Simulation summary

Within r2SCAN+U, LaZn3Ti4O12 (space group Im-3) is found to have a closest Ti–O contact distance of 1.98 angstrom, a closest Zn–O contact distance of 2.03 angstrom and a closest La–O contact distance of 2.64 angstrom.

Cs2As2H5 (space group Cc) was studied in r2SCAN meta-GGA, where its shortest H–H bond length equals 0.75 angstrom, its closest As–H contact distance equals 1.52 angstrom and its closest Cs–H contact distance equals 2.93 angstrom.